Computed values

Calculations on rhombohedral Ge$_2$BiNbO$_6$ in No. 146 with r2SCAN+rVV10 yield a lowest optical phonon at the zone centre (negative if imaginary) of 32.18 cm⁻¹.

With SevenNet-0 (machine-learned potential), we obtain for ZrAuZn4 in P6/mmm a lowest optical phonon at the zone centre (negative if imaginary) of 55.25 cm⁻¹.

With HSE06, we obtain for InAl3As2Sb2 in R3m (on the lattice of InAl3P2Sb2) a lowest optical phonon at the zone centre (negative if imaginary) of 38.35 cm⁻¹.

With MACE-MPA-0 (machine-learned potential), we obtain for rhombohedral Cu$_3$CdHfO$_6$ in No. 160 a lowest optical phonon at the zone centre (negative if imaginary) of -80.37 cm⁻¹.

With r2SCAN, we obtain for In2AlGaSe6 in P1 a lowest optical phonon at the zone centre (negative if imaginary) of 43.46 cm⁻¹, a mean electronic relative permittivity of 6.531 and a long-wavelength refractive index (mean over directions) of 2.555.

Calculations on cubic NaKHgTe in No. 216 with PET-OMat-S (machine-learned potential) yield a lowest optical phonon at the zone centre (negative if imaginary) of 41.87 cm⁻¹.

Calculations on hexagonal MoVC$_2$ in No. 194 with PET-OMat-S (machine-learned potential) yield a lowest optical phonon at the zone centre (negative if imaginary) of 136.2 cm⁻¹.

Calculations on Li2AlGaI8 in C2 (+1.5% uniaxial strain along [001], other dimensions held) with PBEsol yield a lowest optical phonon at the zone centre (negative if imaginary) of 21.50 cm⁻¹, a mean electronic relative permittivity of 3.737 and a long-wavelength refractive index (mean over directions) of 1.933.